Zn4B6O12Te (I-43m) by r²SCAN => second-order elastic constant C11 288 GPa, second-order elastic constant C12 140 GPa, second-order elastic constant C44 98.8 GPa
Zr6As2O (C2/m) by r²SCAN => second-order elastic constant C46 6.6 GPa
V8Pt (I4/mmm) by r²SCAN => second-order elastic constant C11 336 GPa, second-order elastic constant C12 153 GPa, second-order elastic constant C13 164 GPa, second-order elastic constant C33 283 GPa, second-order elastic constant C44 55.4 GPa, second-order elastic constant C66 63.4 GPa
Ba3Ag4Al7 (C2/m) by r²SCAN => second-order elastic constant C11 61.6 GPa, second-order elastic constant C12 30.9 GPa, second-order elastic constant C13 15.1 GPa, second-order elastic constant C22 98.4 GPa, second-order elastic constant C23 29.9 GPa, second-order elastic constant C33 63.6 GPa
ZnSnF6 (P-31c) by r²SCAN => second-order elastic constant C11 58.5 GPa, second-order elastic constant C12 14.8 GPa, second-order elastic constant C13 30.3 GPa, second-order elastic constant C33 103 GPa, second-order elastic constant C44 42.9 GPa, second-order elastic constant C15 -1.6 GPa
CsCaVO4 (P2_1/m) by r²SCAN (remark: elastically unstable) => second-order elastic constant C44 8.1 GPa, second-order elastic constant C55 12.2 GPa, second-order elastic constant C66 -2.9 GPa, second-order elastic constant C15 -10.9 GPa, second-order elastic constant C25 -1.2 GPa, second-order elastic constant C35 -2.8 GPa
LaIn2Ge (P4/mmm) by r²SCAN => second-order elastic constant C11 102 GPa, second-order elastic constant C12 47.5 GPa, second-order elastic constant C13 38.6 GPa, second-order elastic constant C33 91.5 GPa, second-order elastic constant C44 35.1 GPa, second-order elastic constant C66 35.7 GPa
Tl6TeO6 (R-3) by r²SCAN => second-order elastic constant C15 -3.2 GPa
MnIr5Ga4 (P4/mmm) by r²SCAN => second-order elastic constant C11 358 GPa, second-order elastic constant C12 186 GPa, second-order elastic constant C13 177 GPa, second-order elastic constant C33 358 GPa, second-order elastic constant C44 89.9 GPa, second-order elastic constant C66 101 GPa
Li2In2Te3Se (C2) by r2SCAN+rVV10 => second-order elastic constant C11 50.4 GPa, second-order elastic constant C12 24.8 GPa, second-order elastic constant C13 18.4 GPa, second-order elastic constant C22 39.5 GPa, second-order elastic constant C23 23.5 GPa, second-order elastic constant C33 44.6 GPa
Ba2InGa2As4 (C2/m) by r2SCAN+rVV10 => second-order elastic constant C44 24.9 GPa, second-order elastic constant C55 26.2 GPa, second-order elastic constant C66 26.1 GPa, second-order elastic constant C15 -0.4 GPa, second-order elastic constant C25 4.9 GPa, second-order elastic constant C35 3.2 GPa
BaLa5Te6 (C2/m) by r2SCAN+rVV10 => second-order elastic constant C46 25.1 GPa
Ta2PdSe6 (C2/m) by r2SCAN+rVV10 => second-order elastic constant C46 -5.6 GPa
CrTiSe4 (P2/m) by r2SCAN+rVV10 => second-order elastic constant C46 -0.4 GPa
BaMo2O4(PO4)2 (P21/c) by r²SCAN => second-order elastic constant C44 33.8 GPa, second-order elastic constant C55 45.8 GPa, second-order elastic constant C66 34.2 GPa, second-order elastic constant C15 -10.2 GPa, second-order elastic constant C25 5.9 GPa, second-order elastic constant C35 -22.1 GPa
ordered In0.25Ga0.75N (Cm) by r²SCAN => second-order elastic constant C11 315 GPa, second-order elastic constant C12 101 GPa, second-order elastic constant C13 123 GPa, second-order elastic constant C22 310 GPa, second-order elastic constant C23 116 GPa, second-order elastic constant C33 295 GPa